First-principles data

## orthorhombic Pt2MgCa2 (Immm, orthorhombic), (101) face, half a layer of Mg termination above Ca
r2SCAN results
surface relaxation Δz of the outer Mg atoms (relative to the slab center, outward positive): -0.06 Å

## tetragonal NiRh2W (I4/mmm, tetragonal)
r2SCAN results
density of states N(E) averaged over approximately EF ± 0.4 eV: 0.886 states/eV per atom

## triclinic copper(II) tungstate
HSE06+BSE results
binding energy of the lowest zero-momentum exciton: 2.339 eV

## orthorhombic copper germanate, absolute temperature 300 K
r2SCAN+rVV10 results
50% thermal conductivity accumulation frequency: 103 cm⁻¹
90% thermal conductivity accumulation frequency: 244 cm⁻¹

## tetragonal Zn2RhHf3 (P4/mmm, tetragonal)
r2SCAN results
remark: metallic, and in good metals electrons carry most of the heat
ratio of bulk modulus to shear modulus: 2.99
vl: 4.12 km/s
transverse elastic wave velocity vt: 1.98 km/s
mean sound speed: 2.23 km/s
Debye characteristic temperature: 256 K
amorphous limit of the lattice thermal conductivity: 0.67 W m⁻¹ K⁻¹

## orthorhombic CoB (cobalt monoboride) (Pnma, orthorhombic), (100) plane strained biaxially by +0.75%
r2SCAN results
density of states N(E) averaged over approximately EF ± 0.2 eV: 0.171 states/eV per atom
energy relative to the unstrained structure: 1.276 meV/atom
average in-plane stress (tensile positive): 3.917 GPa

## tetragonal Cu2Pd5Ti (I4/mmm, tetragonal)
r2SCAN results
density of states at the Fermi level: 0.28 per eV per atom

## tetragonal Ir2V2Y (I4/mmm, tetragonal)
r2SCAN results
remark: metallic, and in good metals electrons carry most of the heat
ratio of bulk modulus to shear modulus: 2.78
vl: 4.91 km/s
transverse elastic wave velocity vt: 2.42 km/s
mean sound speed: 2.72 km/s
Debye characteristic temperature: 309 K
amorphous limit of the lattice thermal conductivity: 0.79 W m⁻¹ K⁻¹

## monoclinic W2CuLuO8 (P2/c, monoclinic)
r2SCAN results
bulk modulus: 120 GPa

## rhombohedral UFeBa3S6 (R-3c, rhombohedral)
r2SCAN+rVV10 results
V/N: 25.5 Å³ per atom

## LaZrSn (I4/mmm)
r2SCAN results
Fermi-level DOS including spin-orbit effects: 0.48 per eV per atom

## rhombohedral Sn3Sr14As12 (R3, rhombohedral)
HSE06 results
high-frequency dielectric constant ε∞: 9.19
refractive index (RI): 3.03
birefringence: 0.032
reflectivity below the band gap: 0.254
αe: 149 Å³ per formula unit

## BaBiCuTe3 (P21/m)
r2SCAN+rVV10 results
formation energy per atom: -0.81 eV/atom

## YIn8 (I4/mmm)
r2SCAN results
real part of the dielectric function at 633 nm: -38
absorptive part ε2 of the complex permittivity for 633 nm light: 24

## tetragonal CuNi3 (P4/mmm, tetragonal)
r2SCAN results
percentage lattice strain Δa/a at 1% volume dilatation: 0.32
% change in c per 1% change in cell volume: 0.35

## monoclinic Zr3Sc2C4 (C2/m, monoclinic)
r2SCAN results
density of states at the Fermi level: 0.27 per eV per atom

## MoO (C2/m)
r2SCAN results
computed bandgap: 0.20 eV

## defect chalcopyrite Al2HgTe4
r2SCAN + SOC results
intrinsic conductivity normalised by the relaxation time τ at 600 K: 1.4e-05 ×10¹⁸ per Ω m s
intrinsic conductivity normalised by the relaxation time τ at 900 K: 0.0022 ×10¹⁸ per Ω m s

## hexagonal RuZnAs (P-62m, hexagonal)
PBEsol results
density of states N(E) averaged over approximately EF ± 0.2 eV: 0.450 states/eV per atom

## rhombohedral NpZn2RbCl8 (R-3, rhombohedral)
r2SCAN+U results
energy above the convex hull: 47 meV/atom
ρ: 3.59 g cm⁻³

## orthorhombic Sn3InSb (Imma, orthorhombic), (107) face
r2SCAN+rVV10 results
specific surface energy: 0.57 J/m2

## monoclinic Ni5La12Ca3N15 (P2, monoclinic), (103) face
r2SCAN results
specific surface energy: 0.69 J/m2

## GaP(110) [F-43m] covered by ScPt(110) [Pm-3m]
r2SCAN+rVV10 with HSE06 band edges results
remark: this method failed a lab check: a barrier's change between two metals on one substrate
barrier height ΦBn: 1.06 eV
barrier height ΦBp: 1.16 eV

## Ba3Y2O6 (I4/mmm), (101) surface, ending in O over Y, from the bulk band edges
r2SCAN results
valence band maximum below the vacuum level: 3.99 eV